Computed values

We ran r2SCAN+rVV10 on a Hf2TiNi(110) slab in P4/mmm, tetragonal (11.0 Å film) and found that its surface energy per unit area is 2.02 J/m2.

When a LiZr2N3(130) slab in Cmcm, orthorhombic is calculated with r²SCAN, the surface energy per unit area is 1.28 J/m2.